Calculated properties

We ran DFT-r2SCAN on Y₂Mg₃Au₂ [C2/m] and found that its number of electrons outside the atoms per formula unit is 0.20. When Li on Ca's site in CaIn2O4 [Fd-3m] is calculated with DD-RSH-CAM (remark: further charges may be stable), the transition level ε(-1/0) measured from the VBM is 2.16 eV and the transition level ε(-1/0) measured down from the CBM is 2.78 eV. We ran HSE06 with spin–orbit coupling on conduction electrons in Ca₁₂Al₁₄O₃₃ [I4̄] and found that its Seebeck coefficient at 900 K and a carrier concentration of 1e+18 cm⁻³ is -554 μV K⁻¹, its Seebeck coefficient at 900 K and a carrier concentration of 1e+19 cm⁻³ is -357 μV K⁻¹ and its Seebeck coefficient at 900 K and a carrier concentration of 1e+20 cm⁻³ is -172 μV K⁻¹. When hexagonal BeO(101̄0) on rhombohedral TlBiS₂(101̄4) is calculated with r2SCAN+rVV10 with HSE06 band edges, the ΔE_v (BeO relative to TlBiS₂) is -3.58 eV and the ΔE_c (BeO relative to TlBiS₂) is 5.62 eV. We ran r2SCAN+rVV10 on LaBeB₃O₇ [Pc] and found that its magnetization M is 0.00 μ_B/atom. When the (2 1 1) face of HfNi₄P₂ [P4₂/mnm] (top layer Ni, then NiP) is calculated with DFT-r2SCAN, the surface energy σ is 1.83 J/m2. We ran DFT-r2SCAN on Rh3Zn2Si [Cmmm] and found that its elastic shear modulus is 94.0 GPa, its Young's modulus E is 246 GPa, its ν is 0.31, its density is 9.98 g/cc, its bulk modulus B is 215 GPa and its universal elastic anisotropy index is 0.05. When the SiC(100) [F4̄3m]/cubic BaSe(100) interface is calculated with r2SCAN+rVV10, the separation work is 1.12 J/m2, the shortest interatomic distance across the interface is 1.98 Å and the interfacial dipole is 2.98 eV. When Sc2PtCuAl4 [Amm2] is calculated with r2SCAN+SOC, the formation energy is -0.78 eV atom⁻¹. We ran DFT-HSE06 on chalcopyrite CuGaS₂ [I4̄2d] and found that its calculated E_gap is 2.15 eV. Experimentally, CuGaS2 (I-42d) has a band gap of 2.54 eV (chalcopyrite, single crystal, 10 K, A-exciton series limit, E parallel c, exciton reflectivity spectra). When BeS [F-43m] (on the lattice of BeSe) is calculated with DFT-PBEsol (remark: without LO-TO splitting), the highest optical phonon frequency at Γ is 438 cm-1. When CoGeTeO₆ [P3̄1c] (T/K = 300) is calculated with r2SCAN+U, the cubic anharmonicity of the forces at classical thermal amplitudes as a percentage of the harmonic term is 11, the four-phonon share of heat-carrying phonon scattering in per cent is 4 and the off-diagonal contribution to lattice thermal conductivity in percent is 2. When the S vacancy in 1T-PtS₂ (growth conditions giving the lowest defect formation energy) is calculated with r2SCAN+rVV10 with HSE06 band edges, the defect formation energy at the valence band maximum (q = 0) is 1.80 eV, the defect formation energy at the valence band maximum (q = -1) is 2.62 eV and the defect formation energy at the valence band maximum (q = -2) is 4.41 eV. When Zr₂CS MAX phase is calculated with DFT-r2SCAN, the mean Bader atomic volume of zirconium is 12.7 Å³, the mean Bader atomic volume of carbon is 15.1 Å³ and the mean Bader atomic volume of sulfur is 21.5 Å³. When Nb₆FeRh [Pm3̄] is calculated with DFT-r2SCAN, the d ln M/d ln V is 1.40 and the bulk modulus B is 192 GPa. When NbVO₅ [P4/nmm] is calculated with DFT-r2SCAN, the formation energy is -2.71 eV atom⁻¹.